First-principles data

Formula  Functional  Result
Ce(001)/BaO-ended BaZrO3(001)  r²SCAN+rVV10  interface distance d_int 2.66 Å
NiAl(110) on ZrC(110) (rock salt structure)  r²SCAN+rVV10  interface distance d_int 2.06 Å
CuAu(101) on Ti-ended PbTiO3(100) (tetragonal perovskite structure)  r²SCAN+rVV10  interface distance d_int 2.12 Å
Li(110)/ZnO(10−10)  r²SCAN+rVV10  interface distance d_int 1.61 Å
Ir(111)/CaF2(110)  r²SCAN+rVV10  interface distance d_int 2.27 Å
Cd(0001) on PbWO4(001) (scheelite structure)  r²SCAN+rVV10  interface distance d_int 2.73 Å
Ni(111) on Al-ended LiAlO2(101) (γ-LiAlO2 structure)  r²SCAN+rVV10  interface distance d_int 1.62 Å
Bi(0001) on AlN(10−10) (wurtzite structure)  r²SCAN+rVV10  interface distance d_int 2.64 Å
Ru(0001)/Ti-ended Ti2AlC(0001)  r²SCAN+rVV10  interface distance d_int 2.27 Å
Rh(001)/ThO2(111)  r²SCAN+rVV10  interface distance d_int 1.76 Å
RuAl(110)/TeO2(100)  r²SCAN+rVV10  interface distance d_int 1.15 Å
Pd(001)/HfSiO4(101)  r²SCAN+rVV10  interface distance d_int 2.11 Å
monolayer MoSSe (Se side down) on TaN(100)  r²SCAN+rVV10  vertical distance between the monolayer and the surface 2.787 Å; contact work function 3.121 eV; shift of the vacuum level caused by the 2D overlayer 1.687 eV
Au(111) on Nb2O5(100) (B-type pentoxide structure)  r²SCAN+rVV10  interface distance d_int 2.50 Å
Rh(111)/WO3(001)  r²SCAN+rVV10  interface distance d_int 1.95 Å
Sn(100)/PbF2(111)  r²SCAN+rVV10  interface distance d_int 2.46 Å
Rh(111)/baddeleyite-structured HfO2(−111)  r²SCAN+rVV10  interface distance d_int 1.79 Å
Ti(0001)/Sc2O3(110)  r²SCAN+rVV10  interface distance d_int 1.36 Å
Ag(111) on Ga2O3(0001) (corundum structure)  r²SCAN+rVV10  interface distance d_int 2.20 Å
TiN(001)/ScN(001)  r²SCAN+rVV10  interface distance d_int 2.44 Å
Rh(111)/corundum-structured Al2O3(11−20)  r²SCAN+rVV10  interface distance d_int 1.95 Å
CuAu(101)/brookite-structured TiO2(110)  r²SCAN+rVV10  interface distance d_int 2.03 Å
Pd(111)/Ta2O5(110)  r²SCAN+rVV10  interface distance d_int 2.02 Å
Mo(110)/tetragonal zirconia-structured HfO2(001)  r²SCAN+rVV10  interface distance d_int 1.68 Å